DFT results

1. barium indium iridium oxide BaInIrO6 in P312, No. 149: r²SCAN nearest neighbours (Ir–O) 1.90 Å, nearest neighbours (In–O) 2.16 Å, nearest neighbours (Ba–O) 2.70 Å
2. V4WFe5 in P4/mmm: r²SCAN nearest neighbours (V–Fe) 2.51 Å, nearest neighbours (W–Fe) 2.62 Å
3. Zr2Pd2Cu2InAl in P-4m2: r²SCAN nearest neighbours (Pd–Al) 2.71 Å, nearest neighbours (Zr–Pd) 2.71 Å, nearest neighbours (Zr–Cu) 2.72 Å, nearest neighbours (Cu–In) 2.83 Å
4. intermetallic Ti2CoPt in P4/mmm, No. 123: r²SCAN nearest neighbours (Ti–Co) 2.58 Å, nearest neighbours (Ti–Pt) 2.78 Å
5. intermetallic Pd9Cu2Ag in P4/mmm, No. 123: r²SCAN nearest neighbours (Pd–Cu) 2.70 Å, nearest neighbours (Pd–Pd) 2.70 Å, nearest neighbours (Pd–Ag) 2.75 Å
6. FrBCl4 in Pmn21: r²SCAN+rVV10 nearest neighbours (B–Cl) 1.86 Å, nearest neighbours (Fr–Cl) 3.44 Å
7. NaLiFe2Si4O12 in C2: r²SCAN+U nearest neighbours (Si–O) 1.60 Å, nearest neighbours (Fe–O) 1.92 Å, nearest neighbours (Li–O) 2.02 Å, nearest neighbours (Na–O) 2.34 Å
8. NaGa3Te5 in R32: r²SCAN+rVV10 nearest neighbours (Ga–Te) 2.60 Å, nearest neighbours (Na–Te) 3.21 Å
9. intermetallic Hf3NbZn4 in P4/mmm, No. 123: r²SCAN nearest neighbours (Nb–Zn) 2.77 Å, nearest neighbours (Hf–Zn) 2.83 Å
10. PrMo2Si2C in P4/mmm, No. 123: r²SCAN nearest neighbours (Mo–C) 2.11 Å, nearest neighbours (Si–Si) 2.43 Å, nearest neighbours (Pr–C) 2.72 Å
11. Sr2MnSn2O8 in C2/m: r²SCAN+U nearest neighbours (Mn–O) 1.92 Å, nearest neighbours (Sn–O) 2.04 Å, nearest neighbours (Sr–O) 2.44 Å
12. NaLaRu2O8 in P1: r²SCAN nearest neighbours (Ru–O) 1.75 Å, nearest neighbours (La–O) 2.40 Å, nearest neighbours (Na–O) 2.44 Å
13. intermetallic ZrRh5Al4 in P4/mmm, No. 123: r²SCAN nearest neighbours (Rh–Al) 2.55 Å, nearest neighbours (Zr–Rh) 2.88 Å
14. europium uranium sulfide Eu3US6 in R-3, No. 148: r²SCAN+rVV10 nearest neighbours (U–S) 2.61 Å, nearest neighbours (Eu–S) 2.84 Å
15. intermetallic Y2PtAu3Al4 in P-4m2, No. 115: r²SCAN nearest neighbours (Au–Al) 2.47 Å, nearest neighbours (Pt–Al) 2.52 Å, nearest neighbours (Y–Au) 3.27 Å
16. silver fluoride Ag2F5 in P-1, No. 2: r²SCAN nearest neighbours (Ag–F) 1.91 Å
17. cesium cerium uranium telluride Cs3CeU2Te6 in C2/m, No. 12: r²SCAN+rVV10 nearest neighbours (U–Te) 3.20 Å, nearest neighbours (Ce–Te) 3.22 Å, nearest neighbours (Cs–Te) 3.79 Å
18. Fe3B7O13I in R3c, No. 161: r²SCAN+U nearest neighbours (B–O) 1.38 Å, nearest neighbours (Fe–O) 2.02 Å, nearest neighbours (Fe–I) 2.85 Å
19. cesium gold hydride Cs2Au3H6 in C2/m, No. 12: r²SCAN nearest neighbours (H–H) 0.75 Å, nearest neighbours (Au–H) 1.64 Å, nearest neighbours (Cs–H) 3.03 Å
20. La2Rh4GeSb3 in P-4m2, No. 115: r²SCAN nearest neighbours (Rh–Ge) 2.55 Å, nearest neighbours (Rh–Sb) 2.55 Å, nearest neighbours (La–Ge) 3.38 Å
21. C15HClF10N2O2 in Cmc21, No. 36: r²SCAN+rVV10 nearest neighbours (C–H) 1.09 Å, nearest neighbours (C–O) 1.21 Å, nearest neighbours (C–F) 1.33 Å, nearest neighbours (C–N) 1.37 Å, nearest neighbours (C–C) 1.38 Å, nearest neighbours (C–Cl) 1.81 Å
22. intermetallic Mg5PdIn6 in Immm, No. 71: r²SCAN nearest neighbours (Mg–In) 2.98 Å, nearest neighbours (Mg–Pd) 3.04 Å, nearest neighbours (Pd–In) 3.05 Å
23. intermetallic TiRh2Pt in P4/mmm, No. 123: r²SCAN nearest neighbours (Rh–Pt) 2.71 Å, nearest neighbours (Ti–Rh) 2.71 Å
24. La2Ir4CuGe3 in P-4m2: r²SCAN nearest neighbours (Ir–Ge) 2.47 Å, nearest neighbours (Ir–Cu) 2.52 Å, nearest neighbours (La–Ir) 3.20 Å
25. intermetallic Y6MgFe2 in Immm, No. 71: r²SCAN nearest neighbours (Fe–Fe) 2.23 Å, nearest neighbours (Y–Fe) 2.87 Å, nearest neighbours (Y–Mg) 3.13 Å
26. HgCd4Se5 in P3m1: r²SCAN+rVV10 nearest neighbours (Cd–Se) 2.64 Å, nearest neighbours (Hg–Se) 2.66 Å
27. intermetallic Y3Mg3PdAg2 in P-62m, No. 189: r²SCAN nearest neighbours (Mg–Pd) 2.75 Å, nearest neighbours (Mg–Ag) 2.95 Å, nearest neighbours (Y–Pd) 3.07 Å
28. silver sulfide AgS in Cmcm, No. 63: r²SCAN nearest neighbours (S–S) 2.06 Å, nearest neighbours (Ag–S) 2.41 Å
29. Ag2NiAlF7 in Imma: r²SCAN+U nearest neighbours (Al–F) 1.80 Å, nearest neighbours (Ni–F) 1.99 Å, nearest neighbours (Ag–F) 2.37 Å
30. silver tin selenide AgSn4Se8 in R-3m, No. 166: r²SCAN+rVV10 nearest neighbours (Sn–Se) 2.73 Å, nearest neighbours (Ag–Se) 2.75 Å
31. Sc2WMn5B2 in P4/mbm: r²SCAN nearest neighbours (Mn–B) 2.17 Å, nearest neighbours (W–Mn) 2.60 Å, nearest neighbours (Sc–B) 2.66 Å
32. manganese titanium vanadium sulfide MnTiVS4 in Cm, No. 8: r²SCAN nearest neighbours (Ti–S) 2.38 Å, nearest neighbours (Mn–S) 2.42 Å, nearest neighbours (V–S) 2.42 Å